{"formula": "CaAl2ThO6", "sg": "Pmma", "xc": "r2SCAN", "unit cell volume [Å³]": 209.6, "number of atoms in the cell": 20}